Computed values

* cubic perovskite RbMgF3 in Pm-3m: r²SCAN cell volume 66.95 Å³, number of atoms in the cell 5
* Ga4SeS5 in Cm: vdW-DF3-opt1 cell volume 408.5 Å³, number of formula units Z 2, volume per atom 20.42 Å³
* MnAg2Zn4 in Cmmm, #65: r²SCAN cell volume (14 atoms) 213.9 Å³
* TaWN2 in Imm2: PBE cell volume (Z = 2) 84.94 Å³
* Hf5TiN6 in C2/m, #12: r²SCAN cell volume (Z = 2) 271.2 Å³
* BiIn3Te6 in P21/c, #14: r2SCAN+rVV10 cell volume (Z = 4) 1458 Å³
* TaOs2Al in Fm-3m, #225: PBE cell volume (Z = 4) 238.8 Å³, volume per atom 14.93 Å³
* MnTa4Se8 in F-43m: r²SCAN cell volume (Z = 4) 1155 Å³
* ZrTiSi4 in Amm2, #38: SevenNet-l3i5 (machine-learned potential) cell volume 186.3 Å³, number of atoms in the cell 12
* LaPt2Al3 in Cmcm: r²SCAN cell volume (Z = 4) 459.4 Å³
* calomel (dimercury dichloride): rev-vdW-DF2 cell volume (8 atoms) 223.6 Å³
* NaAgMnTe2 in Cm: r²SCAN cell volume 275.9 Å³, number of formula units Z 2
* B20 CoGe in P213: HISS cell volume 92.44 Å³, number of atoms in the cell 8
* CaLaPdAg in F-43m: PBEsol cell volume (16 atoms) 380.1 Å³
* ScPt2Pd in P4/mmm: HSEsol cell volume 61.09 Å³, number of atoms in the cell 4
* calcite-type VBO3 in R-3c: CHGNet 0.3.0 (machine-learned potential) cell volume (hexagonal axes) 282.1 Å³, number of formula units Z 6, volume per atom 9.404 Å³
* Fe5Co2Ni in R3m, #160: HSE06 cell volume (hexagonal axes, 24 atoms) 287.2 Å³
* W3Mo in Cmmm, #65: EAM (force field) cell volume 126.7 Å³, number of formula units Z 2
* Ga5Al3O12 in Cm: HSE06 cell volume 400.4 Å³, number of formula units Z 2
* CuMnB2O8 in C2: PBE cell volume 399.8 Å³, number of atoms in the cell 24, volume per atom 16.66 Å³
* La6Bi3PSe2 in C2/m, #12: HSE12 cell volume 768.4 Å³, number of atoms in the cell 24
* TiAu4Zn3 in P4/mmm: PBEsol cell volume (8 atoms) 125.4 Å³
* BaNiNpSe3 in Cmcm, #63: r2SCAN+rVV10 cell volume (Z = 4) 610.8 Å³, volume per atom 25.45 Å³
* MoRh6Ga in P4/mmm: PBEsol cell volume (8 atoms) 109.5 Å³, volume per atom 13.69 Å³
* tolbachite (cupric chloride): LDA cell volume (6 atoms) 115.4 Å³
* lithium beryllium phosphate in Pc, #7: r²SCAN cell volume 136.9 Å³, number of formula units Z 2
* NaLa2Rh3PdGe3 in P-4m2, #115: r²SCAN cell volume 191.5 Å³, number of atoms in the cell 10
* Ga2AlAs2Sb in I-4m2: MACE-MPA-0 (machine-learned potential) cell volume (Z = 2) 305.3 Å³, volume per atom 25.44 Å³
* strontium disulfide in Pnma, #62: PBEsol cell volume 319.3 Å³, number of formula units Z 4
* HfZrZn4 in Immm, #71: PBEsol cell volume 196.8 Å³, number of formula units Z 2
* Ir6Sn5B2 in P-62m, #189: r²SCAN cell volume 214.6 Å³, number of formula units Z 1
* La4Ni8AgHgSb6 in I-42m, #121: r²SCAN cell volume 797.1 Å³, number of atoms in the cell 40